DFT results

crystal  space group  theory  remark  result
Na2LiOCl  P4/mmm  MS0  -  unit cell volume (Z = 1) 76.24 Å³
NaPbSeF  #129  DFT (PBEsol)  -  volume of the conventional unit cell (Z = 2) 168.2 Å³; volume per atom 21.02 Å³
CGeSi$_{3}$  #12  DFT (PBEsol)  -  volume of the unit cell 324.3 Å³; number of formula units Z 4
Lu$_{2}$HfIr$_{3}$Co$_{3}$In$_{3}$  #44  PET-OMat-S (machine-learned potential)  not the ground state  volume of the unit cell (24 atoms) 405.2 Å³